{"compound": "Rb3PrSm2Te6", "space_group": "C2/m", "method": "r2SCAN+rVV10", "electron effective mass [electron masses]": 0.49}
{"compound": "Mn3Cr3Ti2O16", "space_group": "P1", "method": "r2SCAN+U", "electron effective mass [electron masses]": 6.80}
{"compound": "C14H14F3NO2", "space_group": "P-1", "method": "r2SCAN+rVV10", "electron effective mass [electron masses]": 7.80}
{"compound": "ilmenite-type ZnSiO3", "space_group": "R-3", "method": "DFT (r2SCAN)", "electron effective mass [electron masses]": 0.37}
{"compound": "Sr2ScCrO6", "space_group": "C2/m", "method": "r2SCAN+U", "electron effective mass [electron masses]": 1.40}
{"compound": "Al4P2AsSb", "space_group": "Pmm2", "method": "mTASK", "electron effective mass [electron masses]": 0.27}
{"compound": "YBr3", "space_group": "R-3", "method": "DFT (LDA)", "remark": "doubtful", "electron effective mass [electron masses]": 1.29}
{"compound": "GaAl3Sb2As2", "space_group": "Pmm2", "method": "DFT (LDA)", "remark": "doubtful", "electron effective mass [electron masses]": 0.15}